First-principles data

r²SCAN gives tetragonal Sr3Hg2 in P4/mbm a visible light transmission (VLT) through a 10 nm film of 46 %, a width of the photon-energy range with hyperbolic dispersion of 0.00 eV and an average interband ε₂ between 800 and 2500 nm of 38.